Within r2SCAN+rVV10 with HSE06 band edges, a S vacancy (V_{S}) in P2S6Te [R3, rhombohedral] (9b (0 0.68 0.14), allowed μ_i giving the lowest defect E_form) (remark: From another starting structure this defect rearranged the whole cell, so a lower form exists, its energies are upper limits, and its levels may be wrong) is found to have an E_form at the VBM (q = +2) of 0.35 eV, an E_form at the VBM (q = +1) of 0.91 eV, an E_form at the VBM (q = 0) of 0.85 eV, an E_form at the VBM (q = -1) of 1.80 eV and an E_form at the VBM (q = -2) of 2.78 eV.
Al3GaIr4 [P4/mmm, tetragonal] was studied in r²SCAN, where its elastic stiffness constant C11 equals 365 GPa, its elastic stiffness constant C12 equals 195 GPa, its elastic stiffness constant C13 equals 196 GPa, its elastic stiffness constant C33 equals 361 GPa, its elastic stiffness constant C44 equals 124 GPa and its elastic stiffness constant C66 equals 128 GPa.
Within r²SCAN, a (1 1 0)-oriented full-Heusler AuBiSr2 surface (slab thickness = 11.1 Å) is found to have a VBM depth below vacuum of 3.25 eV.
Within r²SCAN, CrLaO6Pt [P-31c, trigonal] is found to have a Néel temperature T_N of 32 K, a mean-field critical temperature of 64 K, a Curie-Weiss temperature θ_CW of 64 K and a bandwidth of spin-wave excitations of 50 meV.
As3GaMg3 [Pnma, orthorhombic] was studied in r²SCAN, where its n-type DOS effective mass equals 0.61 m0, its effective conduction band density of states (300 K) equals 1.2e+19 cm⁻³, its spacing of the two lowest CBs equals 0.00 eV, its effective mass of holes equals 0.45 m0, its density-of-states mass m_d* for holes equals 1.1 m0 and its effective valence band density of states (300 K) equals 2.8e+19 cm⁻³.
Within HSE, As-site Al (Al_{As}) in As2Ir2Sr [I4/mmm, tetragonal] (substitution level 1/10) is found to have a substitution energy of -0.45 eV.
GaO2SbSe [P4mm, tetragonal] (under biaxial strain of -1.5% in the (001) plane) was studied in HSE06+BSE, where its 50th-percentile optical transition energy equals 4.740 eV.
ScNb2O6 [P21/c] was studied in r²SCAN, where its net magnetization equals 0.00 μ_B/atom.
The (101) surface of K2CuCl4·2H2O [P42/mnm] (ending in H over Cl) was studied in r²SCAN, where its surface relaxation Δz of the outer H atoms (relative to the slab center, outward positive) equals 0.17 Å.
Within r²SCAN, NiRh4W3 [I4/mmm, tetragonal] is found to have an unscreened Drude plasma frequency ħω_p of 4.25 eV, a smallest principal Drude plasma energy ħω_p of 2.96 eV, a lowest plasmon excitation energy of 10.19 eV, a solar absorptance α_s (opaque) of 35 %, a daylight transmittance of a 10 nm film of 10 % and an energy width ΔE of the hyperbolic window of 0.00 eV.
Within GGA-PBEsol, AgAlNi2O4 [I-42m, tetragonal] is found to have a net magnetization of 0.50 μ_B/atom.
Ca2CoPt3Si4 [P-4m2, tetragonal] was studied in r²SCAN, where its density of electronic states at ε_F equals 0.39 per eV per atom.
Within HSE, a S self-interstitial (S_{i}) in antifluorite Na2S is found to have a (2+/+) CTL above the VBM of 0.37 eV, a (2+/+) CTL below the CBM of 3.16 eV, a (+/0) CTL above the VBM of 0.43 eV, a (+/0) CTL below the CBM of 3.10 eV, a (0/2−) CTL above the VBM of 2.86 eV and a (0/2−) CTL below the CBM of 0.67 eV.
Al8SiO14 [Pmc21] was studied in r²SCAN, where its Kurtz–Perry effective second-harmonic generation coefficient d_KP equals 0.14 pm/V, its largest second-harmonic generation d coefficient for all-parallel polarisations equals 0.17 pm/V and its Miller coefficient equals 0.033 pm/V.
Within r²SCAN, BMoO4 [I-4, tetragonal] is found to have a reflectance R at λ = 589 nm of 12.73 %, a real refractive index (589 nm) of 2.109, an extinction coefficient at 589 nm of 0.001, a real refractive index (193 nm) of 2.319 and an extinction coefficient at 193 nm of 1.305.
Bi2O6SrTi [R3, rhombohedral] was studied in r²SCAN, where its ΔE_hull equals 130 meV atom⁻¹, its cohesive energy E_c equals 5.05 eV per atom, its ρ equals 7.23 g/cc and its SOC-corrected formation energy equals -2.146 eV per atom.
Within r²SCAN, In3Al3Sb2As4 [P3m1] is found to have a lowest Γ-point phonon frequency excluding acoustic modes (imaginary reported as negative) of 30.80 cm⁻¹.
Ba4CaMg3 [Pmmm, orthorhombic] was studied in r²SCAN, where its intrinsic resistivity at 300 K equals 80.0 μΩ cm.
cubic CdS(110) on HfS3(001) was studied in r2SCAN+rVV10, where its work of separation W_sep equals 0.23 J m-2, its shortest film–substrate distance equals 3.27 Å and its interfacial dipole equals 0.31 eV.
HfPtS4 [P1, triclinic] (3 GPa) was studied in rev-vdW-DF2, where its volume per atom equals 19.1 Å³/atom.
BaIn2Te4 [I422, tetragonal] was studied in r2SCAN+rVV10 and r2SCAN, where its max. thickness-shear k² equals 0.2 %, its largest effective transverse piezoelectric coefficient of a clamped film equals 0.12 C/m² and its largest energy harvesting figure of merit e_31,f²/ε equals 0.16 GPa.
F on S's site in Cu2Al2TeS3 [C2] (site 4c at 0.25 0.28 0.74, in the growth that favours it most) was studied in r2SCAN with HSE06 band edges, where its E_form at the VBM (q = +1) equals 0.55 eV, its E_form at the VBM (q = 0) equals 2.48 eV and its E_form at the VBM (q = -1) equals 4.20 eV.
Within r²SCAN, MgScZr [I4mm, tetragonal] is found to have an elastic stiffness constant C11 of 110 GPa, an elastic stiffness constant C12 of 27.3 GPa, an elastic stiffness constant C13 of 47.0 GPa, an elastic stiffness constant C33 of 76.7 GPa, an elastic stiffness constant C44 of 56.0 GPa and an elastic stiffness constant C66 of 26.5 GPa.
Within r2SCAN with spin–orbit coupling, hole carriers in B6F2O11Sr3 [P2_1, monoclinic] (remark: The holes are so heavy that they may hop rather than move in bands, which the calculation assumes) is found to have an absolute Seebeck coefficient S(T = 900 K) at doping level N = 1e+18 cm⁻³ of 780 μV/K, an absolute Seebeck coefficient S(T = 900 K) at doping level N = 1e+19 cm⁻³ of 581 μV/K, an absolute Seebeck coefficient S(T = 900 K) at doping level N = 1e+20 cm⁻³ of 382 μV/K and an absolute Seebeck coefficient S(T = 900 K) at doping level N = 1e+21 cm⁻³ of 176 μV/K.